Simulation summary

Compound  Symmetry  Method  Remark  Result
KRhHfS3  P2_1/m, No. 11  HSE06  -  theoretical band gap 0.0 eV
Zn2Si2P3Sb  C2, No. 5  HISS  -  volume 21 A^3/atom
Ca3Ni2Ge3  Cmcm, No. 63  r2SCAN  -  real relative permittivity (n² − k²) at 633 nm -2.4; imaginary permittivity ε″ at 633 nm 14
La–Si–O glass (18.2 at.% La, 18.2 at.% Si and 63.6 at.% O)  -  r2SCAN+rVV10  a learned potential made the glass  high-frequency relative permittivity (ε_∞) 3.29; relative permittivity ε_r (static) 14.3
HfTiInC  P63mc  r2SCAN  -  volume 16 A^3/atom
Hf2TiRh3  P4/mmm, No. 123  HISS  -  D(E) averaged from about 0.2 eV below to about 0.2 eV above E_F 0.634 states/eV per atom
InTe2O5F  C2221  r2SCAN  -  C11 65.5 GPa; C12 18.4 GPa; C13 16.0 GPa; C22 114 GPa; C23 21.0 GPa; C33 101 GPa
C4H14N2O6P2Zn2  P2_1/c, No. 14  r2SCAN+rVV10  -  effective mass of electrons 1.30 m₀
SrGa2B2O7  Cmcm, No. 63  r2SCAN  -  E_above_hull 5 meV/atom; cohesive energy (E_coh) 5.88 eV atom⁻¹; theoretical density 4.29 g cm⁻³
InPS2Se2  C2  PBEsol  -  wavenumber of the lowest-lying optical phonon at the Brillouin zone centre (negative if imaginary) 49.63 cm-1; average ε_∞ 6.973; κ_l,avg (300 K) 1.441 W/m-K; directionally averaged lattice thermal conductivity at 300 K without isotope scattering 1.456 W/m-K; zero-frequency electronic refractive index (directional average) 2.641
CsLiLaCl5  C2/c, No. 15  r2SCAN+rVV10  -  avg. Bader charge (Cs) 0.88 e; avg. Bader charge (Li) 0.91 e; avg. Bader charge (La) 2.13 e; avg. Bader charge (Cl) -0.78 e
Pt12In3Sb  P4/mmm, No. 123  r2SCAN  -  hyperbolic bandwidth 0.00 eV; average interband ε₂ between 800 and 2500 nm 33